First-principles data

Formula, Space group, Method, Remark, Net moment per formula unit [μB]
Pt3CuSnGe3, Pm, r2SCAN+rVV10, -, 0.00
NdTmS3, P21/m, r2SCAN+rVV10, 4f moments left out, 0.00
CsCuF5, Immm, r²SCAN, -, 0.00
Sc3S4, Cmmm, GGA-PBEsol, -, 0.00
NiPt, C2/m, HSE, -, 1.16
Sc4SbS3, P63/mmc, r2SCAN+rVV10, -, 0.00
NiTi2V2N3, P63/mmc, r²SCAN, -, 0.00
MnFe6H, I4/mmm, r²SCAN, -, 19.07